{"formula": "Fe3Co4Ge2", "sg": "#164", "xc": "r2SCAN", "reflectance (450 nm) [%]": 49, "reflectance (550 nm) [%]": 55, "reflectance (633 nm) [%]": 55, "reflectance (650 nm) [%]": 55}
{"formula": "Ca4BiAsN", "sg": "I4mm", "xc": "r2SCAN+rVV10", "reflectance (450 nm) [%]": 24, "reflectance (550 nm) [%]": 15, "reflectance (633 nm) [%]": 8, "reflectance (650 nm) [%]": 7}
{"formula": "BaRh5Sb2", "sg": "#71", "xc": "r2SCAN", "reflectance (450 nm) [%]": 53, "reflectance (550 nm) [%]": 60, "reflectance (633 nm) [%]": 61, "reflectance (650 nm) [%]": 61}
{"formula": "PdCu5Si2", "sg": "#71", "xc": "r2SCAN", "reflectance (450 nm) [%]": 48, "reflectance (550 nm) [%]": 52, "reflectance (633 nm) [%]": 63, "reflectance (650 nm) [%]": 64}
{"formula": "BaMgAu4Ga2", "sg": "R-3m", "xc": "r2SCAN", "reflectance (450 nm) [%]": 65, "reflectance (550 nm) [%]": 62, "reflectance (633 nm) [%]": 69, "reflectance (650 nm) [%]": 70}
{"formula": "Ba2Pt3InSn4", "sg": "P-4m2", "xc": "r2SCAN", "reflectance (450 nm) [%]": 43, "reflectance (550 nm) [%]": 53, "reflectance (633 nm) [%]": 59, "reflectance (650 nm) [%]": 58}
{"formula": "CaPd7Te2", "sg": "#139", "xc": "r2SCAN", "reflectance (450 nm) [%]": 48, "reflectance (550 nm) [%]": 54, "reflectance (633 nm) [%]": 50, "reflectance (650 nm) [%]": 50}
{"formula": "Ba2BiSe4", "sg": "#55", "xc": "r2SCAN+rVV10", "reflectance (450 nm) [%]": 29, "reflectance (550 nm) [%]": 21, "reflectance (633 nm) [%]": 19, "reflectance (650 nm) [%]": 18}
{"formula": "LaYPt4Sn2", "sg": "#187", "xc": "r2SCAN", "reflectance (450 nm) [%]": 36, "reflectance (550 nm) [%]": 37, "reflectance (633 nm) [%]": 46, "reflectance (650 nm) [%]": 48}
{"formula": "SrAgAl2", "sg": "#160", "xc": "r2SCAN", "reflectance (450 nm) [%]": 47, "reflectance (550 nm) [%]": 42, "reflectance (633 nm) [%]": 47, "reflectance (650 nm) [%]": 49}
{"formula": "Ca6AgZn5", "sg": "Cmmm", "xc": "r2SCAN", "reflectance (450 nm) [%]": 51, "reflectance (550 nm) [%]": 47, "reflectance (633 nm) [%]": 49, "reflectance (650 nm) [%]": 57}
{"formula": "ZrNbSi", "sg": "#62", "xc": "r2SCAN", "reflectance (450 nm) [%]": 48, "reflectance (550 nm) [%]": 52, "reflectance (633 nm) [%]": 53, "reflectance (650 nm) [%]": 53}
{"formula": "HfTaNb14", "sg": "#65", "xc": "r2SCAN", "reflectance (450 nm) [%]": 54, "reflectance (550 nm) [%]": 51, "reflectance (633 nm) [%]": 55, "reflectance (650 nm) [%]": 58}
{"formula": "Ba3Ir4Sn4", "sg": "I-43m", "xc": "r2SCAN", "reflectance (450 nm) [%]": 43, "reflectance (550 nm) [%]": 41, "reflectance (633 nm) [%]": 48, "reflectance (650 nm) [%]": 47}
{"formula": "Hf2Ta2C3", "sg": "C2/m", "xc": "r2SCAN", "reflectance (450 nm) [%]": 44, "reflectance (550 nm) [%]": 47, "reflectance (633 nm) [%]": 47, "reflectance (650 nm) [%]": 48}
{"formula": "La2Ni2Si", "sg": "#71", "xc": "r2SCAN", "reflectance (450 nm) [%]": 53, "reflectance (550 nm) [%]": 54, "reflectance (633 nm) [%]": 56, "reflectance (650 nm) [%]": 57}
{"formula": "Hf4ZnGa3", "sg": "#25", "xc": "r2SCAN", "reflectance (450 nm) [%]": 33, "reflectance (550 nm) [%]": 42, "reflectance (633 nm) [%]": 51, "reflectance (650 nm) [%]": 52}
{"formula": "Ti2RuRh9", "sg": "#123", "xc": "r2SCAN", "reflectance (450 nm) [%]": 70, "reflectance (550 nm) [%]": 70, "reflectance (633 nm) [%]": 71, "reflectance (650 nm) [%]": 71}
{"formula": "Cs3Ag2I7", "sg": "#139", "xc": "r2SCAN+rVV10", "reflectance (450 nm) [%]": 7, "reflectance (550 nm) [%]": 3, "reflectance (633 nm) [%]": 10, "reflectance (650 nm) [%]": 11}
{"formula": "YNiAl2", "sg": "#65", "xc": "r2SCAN", "reflectance (450 nm) [%]": 38, "reflectance (550 nm) [%]": 47, "reflectance (633 nm) [%]": 53, "reflectance (650 nm) [%]": 55}
{"formula": "HfNbC2", "sg": "#166", "xc": "r2SCAN", "reflectance (450 nm) [%]": 38, "reflectance (550 nm) [%]": 29, "reflectance (633 nm) [%]": 28, "reflectance (650 nm) [%]": 29}
{"formula": "LuHCl", "sg": "#166", "xc": "r2SCAN+rVV10", "reflectance (450 nm) [%]": 29, "reflectance (550 nm) [%]": 28, "reflectance (633 nm) [%]": 25, "reflectance (650 nm) [%]": 25}
{"formula": "HfRhCuZn", "sg": "I-4m2", "xc": "r2SCAN", "reflectance (450 nm) [%]": 45, "reflectance (550 nm) [%]": 52, "reflectance (633 nm) [%]": 55, "reflectance (650 nm) [%]": 55}
{"formula": "NiSnTe4", "sg": "P2/m", "xc": "r2SCAN+rVV10", "reflectance (450 nm) [%]": 56, "reflectance (550 nm) [%]": 60, "reflectance (633 nm) [%]": 62, "reflectance (650 nm) [%]": 62}